DFT results

| formula | symmetry | method | E$_{hull}$ [meV per atom] | cohesion energy [eV/atom] | density of states at the Fermi level [per eV per atom] | unrenormalised electronic heat capacity coefficient [mJ/(mol K²)] | ρ [g/cc] |
|---|---|---|---|---|---|---|---|
| CaNiSi2 | P63/mmc | r2SCAN meta-GGA | 14 | 4.62 | 0.30 | 2.84 | 3.73 |